First-principles data

crystal & symmetry & case & theory & remark & result \\
\hline
Ba4B2ON4 & Cmce & electrons & HSE06+SOC & - & thermopower at 900 K for a doping level of 1e+18 cm⁻³ -742 μV K⁻¹; thermopower at 900 K for a doping level of 1e+19 cm⁻³ -543 μV K⁻¹; thermopower at 900 K for a doping level of 1e+20 cm⁻³ -345 μV K⁻¹; thermopower at 900 K for a doping level of 1e+21 cm⁻³ -153 μV K⁻¹ \\
Sr2CaLaSe4 & P2/m & - & r2SCAN+rVV10 & - & unscreened Drude plasma energy 3.11 eV; minimum unscreened ħω_p over polarizations 2.91 eV; lowest plasmon energy 1.30 eV; interband threshold energy E_ib 0.81 eV; optical transparency window width ΔE above the plasmon 0.23 eV; solar absorptance at zero transmittance 73 % \\
InGaZnO4 & P2/m & vacancy–Al complex (V_O–Al_Zn), an ordered alloy & DFT-HSE06 & shallow levels aren't counted & most positive stable charge state 3 e; most negative stable charge state 1 e \\
CuMnV4O12 & C2 & - & r2SCAN+U & - & VBM offset between the two spin channels 1.36 eV; energy of the other spin channel's band edge above the conduction band minimum 1.40 eV \\
AlVO4 & I-4 & - & DFT-r2SCAN & - & EFG tensor eigenvalue V_zz for Al 0.00 ×10²¹ V/m²; EFG tensor eigenvalue V_zz for V -0.127 ×10²¹ V/m²; EFG asymmetry parameter η at the V site 0.00; V NQCC (absolute value) 0.160 MHz; position of the highest-frequency peak in the vanadium NQR spectrum 0.034 MHz; EFG tensor eigenvalue V_zz for O 4.22 ×10²¹ V/m² \\
CuAl2Ga3O8 & R3m & - & DFT-HSE06 & doubtful: it includes the strain energy of another functional's geometry & ΔE_mix vs. F-43m CuGa5O8 and F-43m CuAl5O8 35.79 meV per atom \\
Ni5Ru & Cmmm & - & DFT-r2SCAN & - & nickel 3d density of states at the Fermi energy per eV per nickel atom 0.78; ruthenium 4d density of states at the Fermi energy per eV per ruthenium atom 0.65 \\
LiAcMgSe3 & P21/m & - & DFT-HSE06 & - & theoretical smallest valence-to-conduction band separation at the same k-point 2.45 eV; theoretical fundamental gap including spin–orbit effects 2.35 eV; theoretical min. direct gap (incl. SOC) 2.37 eV \\
Ca2ZnSbP & P21/m & - & r2SCAN+rVV10 & - & C44 27.7 GPa; C55 11.7 GPa; C66 31.2 GPa; C15 10.7 GPa; C25 1.1 GPa; C35 -1.7 GPa \\
Fe4Co & Fmmm & - & DFT-r2SCAN & - & shear modulus μ 87.9 GPa; Young's modulus 228 GPa; Poisson's ratio 0.30; ρ_calc 8.14 g/cm^3; bulk modulus B 188 GPa; universal elastic anisotropy (A_U) 0.82 \\
MoIr on Ge(110) & - & - & r2SCAN with HSE06 band edges & this method failed its lab check & electron Schottky barrier 0.47 eV; hole Schottky barrier 0.18 eV \\
Mg3Rh & P63/mmc & - & DFT-r2SCAN & - & DOS(E_F) 0.37 per eV per atom \\
NaNdSe2 & R-3m & - & r2SCAN and r2SCAN+rVV10 & - & ε(0) 14.2 \\
monoclinic double perovskite Sr2ScNbO6 & - & - & DFT-r2SCAN & - & maximum phonon frequency ω_max at the Gamma point (no NAC) 813 cm^-1; Raman shift of the strongest line from 700 to 1400 cm⁻¹ 813 cm^-1; Raman scattering efficiency of the strongest peak in the 700–1400 cm⁻¹ range 114.0 10⁻⁹ per cm and steradian; area of the most intense Raman band in the 700–1400 cm⁻¹ range as a percentage of the full-spectrum area 31 %; total Raman efficiency S_tot in the 700–1400 cm⁻¹ window without LO lines 114.1 10⁻⁹ per cm and steradian \\
WOF4 & I4 & Nb dopant on a W site (Nb_W) & r2SCAN+rVV10 with HSE06 band edges & further charges may be stable & PL FWHM (300 K, electron capture, initial charge 0) 0.85 eV \\
CdSn2I3Br3 & Cm & - & DFT (LDA) & doubtful: it includes the strain energy of another functional's geometry & ΔE_mix vs. C2/m CdSn2I6 and C2/m CdSn2Br6 17.27 meV per atom \\
P3221 SiO2(10-10) on Cmc21 Mg2PN3(100) & - & - & r2SCAN+rVV10 & - & shortest interatomic distance across the interface 1.73 angstrom \\
LaCu3Ge & Cmcm & - & DFT-r2SCAN & - & EFG tensor eigenvalue V_zz for La -2.84 ×10²¹ V/m²; EFG asymmetry parameter η at the La site 0.37; La NQCC (absolute value) 14.2 MHz; position of the highest-frequency peak in the lanthanum NQR spectrum 2.99 MHz; EFG tensor eigenvalue V_zz for Ge -5.49 ×10²¹ V/m²; EFG asymmetry parameter η at the Ge site 0.83 \\
BaSr2AlO4F & I4/mcm & Cl dopant on an O site (Cl_O), in the growth that favours it most & r2SCAN with HSE06 band edges & - & midgap formation energy 1.57 eV \\
(10-1) Cs2CrH4F10 surface & P21/c & H-terminated, with F, F and F beneath, from the bulk band edges & r2SCAN+U & - & surface ionization potential (IP) 8.21 eV \\
La3RuAg & P-1 & - & DFT-r2SCAN & - & Ag 4d electron count per atom (filled states) 9.8; normalized first moment of the occupied Ag 4d projected density of states about E_F -4.89 eV \\
Cd3Sn3Se2Te4 & C2/m & - & DFT-PBEsol & - & lowest optical-branch frequency at the BZ center (negative for an imaginary mode) 30.87 cm^-1 \\
chalcopyrite AgInS2 & I-42d & +1.5% shear strain between [100] and [001] & DFT-PBEsol & - & lowest optical-branch frequency at the BZ center (negative for an imaginary mode) 33.59 cm^-1 \\
Mn3Sn & Pmmn & - & DFT-r2SCAN & - & magnetic moment per atom 0.78 μ_B/atom \\
Cs2RbAu3Bi2 & R-3m & - & r2SCAN+rVV10 & - & electron DOS effective mass 0.50 mₑ; effective density of states in the conduction band at 300 K 8.8e+18 per cm³; energy distance from the lowest conduction band to the next 0.42 eV; m_h* 0.60 mₑ; m_dh* 2.5 mₑ; valence-band effective DOS at 300 K 1e+20 per cm³ \\
LaP3O9·3H2O & P-6 & - & DFT-r2SCAN & - & shear modulus μ 22.2 GPa; Young's modulus 56.9 GPa; Poisson's ratio 0.28; ρ_calc 2.97 g/cm^3; bulk modulus B 36.0 GPa; universal elastic anisotropy (A_U) 1.2 \\
glassy Si0.35Ba0.33Al0.32O1.02N0.32 & - & - & r2SCAN+rVV10 & a learned potential made the glass & minimum thermal conductivity at 300 K (Cahill-Pohl model) 0.87 W/m·K; Cahill minimum lattice thermal conductivity κ_min at high temperature 0.97 W/m·K; longitudinal acoustic velocity 5.15 km s⁻¹; S-wave velocity 2.79 km s⁻¹ \\
Ca5P8 & C2/m & Ge dopant on a P site (Ge_P), site 4i at 0.45 0 0.34, in the growth that favours it most & r2SCAN with HSE06 band edges & - & E_f(q = +1, E_F = E_VBM) 0.58 eV; E_f(q = -1, E_F = E_VBM) 0.99 eV \\
Sb4Se3S3 & Pmc21 & Se-on-Sb antisite (Se_Sb), site 2b at 0.5 0.21 0.62, in the growth that favours it most & r2SCAN+rVV10 with HSE06 band edges & - & E_f(q = +1, E_F = E_VBM) 0.12 eV; E_f(q = 0, E_F = E_VBM) 1.03 eV; E_f(q = -1, E_F = E_VBM) 1.68 eV \\
ZnPtSbO6 & P-31c & - & DFT-r2SCAN & - & EFG tensor eigenvalue V_zz for Zn 0.09 ×10²¹ V/m²; EFG asymmetry parameter η at the Zn site 0.00; Zn NQCC (absolute value) 0.265 MHz; position of the highest-frequency peak in the zinc NQR spectrum 0.080 MHz; EFG tensor eigenvalue V_zz for Sb 7.61 ×10²¹ V/m²; EFG asymmetry parameter η at the Sb site 0.00 \\
Sr4Hf3O10 & I4/mmm & - & DFT-r2SCAN & without LO-TO splitting & highest phonon wavenumber at q = 0 (without LO–TO splitting) 776 cm^-1 \\
Mg5Pd6P & Cmmm & - & DFT-r2SCAN & - & ρλ along the worst axis 14.3 ×10⁻¹⁶ Ω m² \\